Calculated properties

compound & space group & functional & result \\
\hline
AgGaSeTe & I2$_{1}$2$_{1}$2$_{1}$, no. 24 & r2SCAN+rVV10 & avg. Bader charge (Ag) 0.25 e; avg. Bader charge (Ga) 0.90 e; avg. Bader charge (Te) -0.42 e; avg. Bader charge (Se) -0.72 e \\
ThCr2Si2-type Co$_{2}$ScSi$_{2}$ & - & r2SCAN meta-GGA & avg. Bader charge (Sc) 1.64 e; avg. Bader charge (Co) -0.73 e; avg. Bader charge (Si) -0.09 e \\
Fe$_{4}$Sb$_{4}$Ti$_{5}$ & R3m, no. 160 & r2SCAN meta-GGA & avg. Bader charge (Ti) 1.17 e; avg. Bader charge (Fe) -0.73 e; avg. Bader charge (Sb) -0.73 e \\
HgPd4F12 & I4/mmm & r2SCAN meta-GGA & avg. Bader charge (Hg) 1.35 e; avg. Bader charge (Pd) 1.50 e; avg. Bader charge (F) -0.61 e \\
ordered Hg$_{0.5}$Cd$_{0.5}$Br$_{2}$ & P$\bar{4}$m2, no. 115 & r2SCAN+rVV10 & avg. Bader charge (Hg) 0.70 e; avg. Bader charge (Cd) 1.02 e; avg. Bader charge (Br) -0.43 e \\
CoGa$_{3}$Ho$_{8}$ & P6$_{3}$mc, no. 186 & r2SCAN meta-GGA & avg. Bader charge (Ho) 1.14 e; avg. Bader charge (Co) -2.63 e; avg. Bader charge (Ga) -2.17 e \\
CaLa$_{4}$S$_{8}$Y$_{3}$ & R$\bar{3}$m, no. 166 & r2SCAN meta-GGA & avg. Bader charge (Ca) 1.44 e; avg. Bader charge (La) 1.51 e; avg. Bader charge (Y) 1.82 e; avg. Bader charge (S) -1.61 e \\
InSc$_{2}$Zn$_{2}$ & Cmmm, no. 65 & r2SCAN meta-GGA & avg. Bader charge (Sc) 1.44 e; avg. Bader charge (Zn) -0.87 e; avg. Bader charge (In) -1.14 e \\
S$_{2}$SeTl$_{2}$Zr & P2$_{1}$/m, no. 11 & r2SCAN+rVV10 & avg. Bader charge (Tl) 0.58 e; avg. Bader charge (Zr) 2.15 e; avg. Bader charge (Se) -0.96 e; avg. Bader charge (S) -1.17 e \\
Fe$_{3}$Ni$_{4}$Pd & Pmma, no. 51 & r2SCAN meta-GGA & avg. Bader charge (Fe) 0.42 e; avg. Bader charge (Ni) -0.18 e; avg. Bader charge (Pd) -0.53 e \\
Cl$_{4}$F$_{2}$PbRb$_{2}$ & C2/m, no. 12 & r2SCAN+rVV10 & avg. Bader charge (Rb) 0.89 e; avg. Bader charge (Pb) 2.02 e; avg. Bader charge (Cl) -0.59 e; avg. Bader charge (F) -0.72 e \\
C$_{8}$H$_{10}$CdCl$_{2}$N$_{4}$ & Pc, no. 7 & r2SCAN+rVV10 & avg. Bader charge (Cd) 1.18 e; avg. Bader charge (C) 0.56 e; avg. Bader charge (N) -1.31 e; avg. Bader charge (H) 0.09 e; avg. Bader charge (Cl) -0.68 e \\
Ag$_{3}$Pd$_{2}$Sc$_{3}$ & P$\bar{6}$2m, no. 189 & r2SCAN meta-GGA & avg. Bader charge (Sc) 1.61 e; avg. Bader charge (Pd) -1.44 e; avg. Bader charge (Ag) -0.65 e \\
MnPt5Zn2 & I4/mmm & r2SCAN meta-GGA & avg. Bader charge (Mn) 1.13 e; avg. Bader charge (Pt) -0.49 e; avg. Bader charge (Zn) 0.66 e \\
AsLaNiPRh & P4/nmm, no. 129 & r2SCAN meta-GGA & avg. Bader charge (La) 1.58 e; avg. Bader charge (Ni) -0.15 e; avg. Bader charge (Rh) -0.31 e; avg. Bader charge (As) -0.50 e; avg. Bader charge (P) -0.61 e \\
Cu$_{2}$La$_{4}$N & I4/mmm, no. 139 & r2SCAN meta-GGA & avg. Bader charge (La) 1.24 e; avg. Bader charge (Cu) -1.58 e; avg. Bader charge (N) -1.81 e \\
lanthanum monotelluride & P6$_{3}$/mmc, no. 194 & r2SCAN+rVV10 & avg. Bader charge (La) 1.43 e; avg. Bader charge (Te) -1.43 e \\
α-BaZn2As2 & Pnma & r2SCAN meta-GGA & avg. Bader charge (Ba) 1.36 e; avg. Bader charge (Zn) 0.47 e; avg. Bader charge (As) -1.15 e \\
Ba$_{2}$Cl$_{7}$Er & P2$_{1}$/c, no. 14 & r2SCAN+rVV10 & avg. Bader charge (Ba) 1.63 e; avg. Bader charge (Er) 2.14 e; avg. Bader charge (Cl) -0.77 e \\
AlCuPt$_{2}$ & P4/mmm, no. 123 & r2SCAN meta-GGA & avg. Bader charge (Pt) -1.21 e; avg. Bader charge (Cu) 0.28 e; avg. Bader charge (Al) 2.14 e \\
PuRuGaH2 & Cmcm & r2SCAN meta-GGA & avg. Bader charge (Pu) 1.48 e; avg. Bader charge (Ru) -0.38 e; avg. Bader charge (Ga) -0.12 e; avg. Bader charge (H) -0.49 e \\
ruthenium monoboride & I4$_{1}$md, no. 109 & r2SCAN meta-GGA & avg. Bader charge (Ru) 0.04 e; avg. Bader charge (B) -0.04 e \\
HIn$_{2}$Pt$_{6}$ & Fm$\bar{3}$m, no. 225 & r2SCAN meta-GGA & avg. Bader charge (Pt) -0.38 e; avg. Bader charge (In) 1.13 e; avg. Bader charge (H) 0.03 e \\
Ag$_{3}$As$_{2}$O$_{8}$ & P$\bar{1}$, no. 2 & r2SCAN meta-GGA & avg. Bader charge (Ag) 1.08 e; avg. Bader charge (As) 2.77 e; avg. Bader charge (O) -1.10 e \\
Nb2VAuN & P4/mmm & r2SCAN meta-GGA & avg. Bader charge (Nb) 1.27 e; avg. Bader charge (V) 1.07 e; avg. Bader charge (Au) -1.73 e; avg. Bader charge (N) -1.89 e \\
Rb4TlO3 & Cc & r2SCAN+rVV10 & avg. Bader charge (Rb) 0.79 e; avg. Bader charge (Tl) 0.68 e; avg. Bader charge (O) -1.27 e \\
C$_{8}$H$_{6}$Cl$_{2}$Cu$_{2}$N$_{4}$ & P2$_{1}$/c, no. 14 & r2SCAN+rVV10 & avg. Bader charge (Cu) 0.78 e; avg. Bader charge (C) 0.28 e; avg. Bader charge (N) -0.76 e; avg. Bader charge (H) 0.11 e; avg. Bader charge (Cl) -0.69 e \\
B$_{8}$FeV$_{11}$ & P2/m, no. 10 & r2SCAN meta-GGA & avg. Bader charge (V) 0.94 e; avg. Bader charge (Fe) -0.10 e; avg. Bader charge (B) -1.28 e \\
La3Nb2P2N4 & I4/mmm & r2SCAN meta-GGA & avg. Bader charge (La) 1.81 e; avg. Bader charge (Nb) 1.97 e; avg. Bader charge (P) -1.38 e; avg. Bader charge (N) -1.65 e \\
La3CuGaSe7 & P63 & r2SCAN+rVV10 & avg. Bader charge (La) 1.85 e; avg. Bader charge (Cu) 0.34 e; avg. Bader charge (Ga) 1.06 e; avg. Bader charge (Se) -0.99 e \\
NbNiV & Imma, no. 74 & r2SCAN meta-GGA & avg. Bader charge (Nb) 0.66 e; avg. Bader charge (V) 0.37 e; avg. Bader charge (Ni) -1.03 e \\
BeEuO$_{5}$Sm$_{2}$ & P2$_{1}$/c, no. 14 & r2SCAN meta-GGA & avg. Bader charge (Sm) 2.14 e; avg. Bader charge (Eu) 1.54 e; avg. Bader charge (Be) 1.74 e; avg. Bader charge (O) -1.51 e \\